Calculated properties

Task: estimate the r²SCAN result for SrAsH (P21/m).
Answer: volume of the conventional unit cell (6 atoms) 134.3 Å³

Q: What does GGA-PBEsol give for Ba6Ca7 (R-3m)?
A: The conventional cell volume (hexagonal axes) is 1973 Å³, the number of atoms in the cell is 39 and the volume per atom is 50.60 Å³.

Q: What does r²SCAN give for Ni2Ge (Pnma)?
A: The unit cell volume (Z = 4) is 138.7 Å³.

Task: estimate the MACE-MPA-0 (machine-learned potential) result for Sc (R-3m).
Answer: unit cell volume (hexagonal axes, 9 atoms) 219.8 Å³

Q: What does PET-OMat-S (machine-learned potential) give for U2Hf (P6/mmm)?
A: The conventional cell volume (Z = 1) is 62.19 Å³.

Q: What does rVV10 give for potassium telluride (Fm-3m)?
A: The volume of the unit cell is 540.1 Å³ and the number of formula units Z is 4.

Task: estimate the PET-MAD-S 1.6 (machine-learned potential) result for CdHg3Te4 (R3m).
Answer: unit cell volume (hexagonal axes) 851.0 Å³ and number of formula units Z 3

Task: estimate the GGA-PBEsol result for BaAuTeF (P4/nmm).
Answer: unit cell volume 186.5 Å³ and number of formula units Z 2